{"compound": "trigonal TiNbC (titanium niobium carbide)", "space_group": "No. 156", "method": "DFT (PBEsol)", "lowest Γ-point phonon frequency excluding acoustic modes (imaginary reported as negative) [cm^-1]": 189.8}
{"compound": "TaVGe", "space_group": "P3m1", "method": "PET-MAD-S 1.6 (machine-learned potential)", "lowest Γ-point phonon frequency excluding acoustic modes (imaginary reported as negative) [cm^-1]": 123.2}
{"compound": "WGeSi", "space_group": "P4/nmm", "method": "PET-MAD-S 1.6 (machine-learned potential)", "lowest Γ-point phonon frequency excluding acoustic modes (imaginary reported as negative) [cm^-1]": 117.2}
{"compound": "beta-molybdenum monoboride", "space_group": "No. 63", "method": "DFT (PBEsol)", "lowest Γ-point phonon frequency excluding acoustic modes (imaginary reported as negative) [cm^-1]": 207.4, "electron-phonon mass enhancement parameter λ": 0.560, "electronic MFP λ_e (T = 300 K) [nm]": 6.431}
{"compound": "Heusler ScPd2In", "space_group": "No. 225", "method": "DFT-LDA", "lowest Γ-point phonon frequency excluding acoustic modes (imaginary reported as negative) [cm^-1]": 99.96}
{"compound": "rhombohedral intermetallic RuAl6", "space_group": "No. 148", "method": "DFT (r2SCAN)", "lowest Γ-point phonon frequency excluding acoustic modes (imaginary reported as negative) [cm^-1]": 148.4}
{"compound": "tetragonal zinc(II) fluoride", "system": "(001) plane strained biaxially by +2%", "method": "DFT (PBEsol)", "lowest Γ-point phonon frequency excluding acoustic modes (imaginary reported as negative) [cm^-1]": 70.55, "direction-averaged lattice contribution to the thermal conductivity at 300 K [W m⁻¹ K⁻¹]": 6.842, "κ_L (⊥ c, 300 K) [W m⁻¹ K⁻¹]": 5.763, "lattice thermal conductivity κ_L along c at 300 K [W m⁻¹ K⁻¹]": 9.001, "average κ_L at 300 K (isotopically pure) [W m⁻¹ K⁻¹]": 6.907}
{"compound": "tetragonal HfSiC2", "space_group": "No. 115", "method": "DFT (r2SCAN)", "lowest Γ-point phonon frequency excluding acoustic modes (imaginary reported as negative) [cm^-1]": 227.4}